DFT results

Q: What does PBEsol+SOC give for V4InGaC2 (vanadium indium gallium carbide) (space group P-6m2, no. 187) (superlattice with 1/1 periodicity)?
A: The DOS near EF (about ±0.4 eV) is 0.625 states/eV per atom.